Simulation summary

With r2SCAN + SOC, we obtain for Ba2SrAl2As4 [C2/m] (remark: The undoped crystal's own electrons and holes change the coefficient by 10 μV/K or more up to 10¹⁸ per cm³ at 600 K and up to 10¹⁹ at 900 K, and the second set's often at heavier doping and lower temperature too. Those values, of which some even have their sign reversed, hang on the gap, and on giving electrons and holes the same relaxation time. r2SCAN usually makes a gap too narrow. HSE06 gives these bands a gap of 0.76 eV) an intrinsic thermopower along the most conductive direction at 300 K of -718 μV/K, an intrinsic thermopower along the most conductive direction at 600 K of -390 μV/K, an intrinsic thermopower along the most conductive direction at 900 K of -290 μV/K, a 300 K undoped thermopower along the axis of second-highest σ of 300 μV/K, a 600 K undoped thermopower along the axis of second-highest σ of 200 μV/K and a 900 K undoped thermopower along the axis of second-highest σ of 166 μV/K.
Calculations on GaBaGeH [P3m1] with r2SCAN + SOC (remark: The undoped crystal's own electrons and holes change the coefficient by 10 μV/K or more up to 10¹⁸ per cm³ at 600 K and up to 10¹⁹ at 900 K, and the second set's often at heavier doping and lower temperature too. Those values, of which some even have their sign reversed, hang on the gap, and on giving electrons and holes the same relaxation time. r2SCAN usually makes a gap too narrow. HSE06 gives these bands a gap of 0.81 eV) yield a Seebeck coefficient along a at zero doping and T = 300 K of -683 μV/K, a Seebeck coefficient along a at zero doping and T = 600 K of -378 μV/K, a Seebeck coefficient along a at zero doping and T = 900 K of -276 μV/K, an intrinsic Seebeck coefficient along the c axis at 300 K of -397 μV/K, an intrinsic Seebeck coefficient along the c axis at 600 K of -148 μV/K and an intrinsic Seebeck coefficient along the c axis at 900 K of -125 μV/K.